When orthorhombic strontium manganese zirconium sulfide (Sr2MnZrS5) (Cmc2_1, no. 36) (T = 300 K) is calculated with DFT-r2SCAN, the median speed (heat carriers along the best direction) is 1.5 km/s and the median lifetime (heat carriers along the best direction) is 4.2 ps.
When monoclinic Sr2Cu(BO3)2 (C2/m, no. 12) (T = 300 K) is calculated with DFT-r2SCAN, the median speed (heat carriers along the worst direction) is 1.6 km/s and the median lifetime (heat carriers along the worst direction) is 3.3 ps.
We ran r²SCAN+rVV10 on trigonal indium tin selenide (InSnSe) (P-3m1, no. 164) (T = 300 K) and found that its median speed (heat carriers along the worst direction) is 1.1 km/s and its median lifetime (heat carriers along the worst direction) is 97 ps.
When NaAg3O2 (Ibam) (at 300 K) is calculated with DFT-r2SCAN, the median speed (heat carriers along the best direction) is 1.2 km/s and the median lifetime (heat carriers along the best direction) is 5.3 ps.
When rhombohedral sodium samarium sulfide (NaSmS2) (R-3m, no. 166) (T = 300 K) is calculated with DFT-r2SCAN, the median speed (heat carriers along the worst direction) is 1.9 km/s and the median lifetime (heat carriers along the worst direction) is 25 ps.
When Mo2SeS3 (P-6m2) (at 300 K) is calculated with r²SCAN+rVV10, the median speed (heat carriers along the worst direction) is 1.6 km/s and the median lifetime (heat carriers along the worst direction) is 130 ps.
We ran DFT-r2SCAN on orthorhombic lanthanum tantalum oxide (LaTa3O9) (Pnma, no. 62) (T = 300 K) and found that its median speed (heat carriers along the worst direction) is 1.6 km/s.
When orthorhombic gold oxide (Au2O3) (Fdd2, no. 43) (T = 600 K) is calculated with DFT-r2SCAN, the median speed (heat carriers along the worst direction) is 1.3 km/s and the median lifetime (heat carriers along the worst direction) is 29 ps.